Within r²SCAN, AgCuHgSnTe4 (I-4) is found to have a free path beyond which half of the heat is carried at 300 K by the Boltzmann equation in r2SCAN of 129.5 nm and a share of the heat-carrying phonons' scattering that is by four-phonon collisions at 300 K by the Boltzmann equation in r2SCAN of 23.9 %.
Within r2SCAN+rVV10, GeS₂ (No. 166) is found to have a free path beyond which half of the heat is carried at 300 K by the Boltzmann equation in r2SCAN of 34.4 nm, a mean lattice thermal conductivity with one isotope of each element at 300 K by the Boltzmann equation in r2SCAN of 8.44 W/(m K), a share of the heat-carrying phonons' scattering that is by four-phonon collisions at 300 K by the Boltzmann equation in r2SCAN of 4.2 % and a rise in the lattice thermal conductivity in r2SCAN with dispersion forces at 300 K with one isotope of each element of 1.7 %.
Within r2SCAN+rVV10, ZrSnO₃ (No. 148) is found to have a free path beyond which half of the heat is carried at 300 K by the Boltzmann equation in r2SCAN of 120.5 nm, a mean lattice thermal conductivity with one isotope of each element at 300 K by the Boltzmann equation in r2SCAN of 11.15 W/(m K) and a share of the heat-carrying phonons' scattering that is by four-phonon collisions at 300 K by the Boltzmann equation in r2SCAN of 5.0 %.
Within r²SCAN, Ca₃GdTe₄ (No. 47) is found to have a free path beyond which half of the heat is carried at 300 K by the Boltzmann equation in r2SCAN of 62.6 nm and a share of the heat-carrying phonons' scattering that is by four-phonon collisions at 300 K by the Boltzmann equation in r2SCAN of 12.5 %.